{"formula": "tetragonal Fe2AlSi", "sg": "P4/mmm, no. 123", "case": "point defect Cu_Fe, substitution level 1/16", "xc": "r2SCAN+rVV10", "near-Fermi-level density of states (DOS, window half-width ≈ 0.4 eV) [states/eV per atom]": 0.634}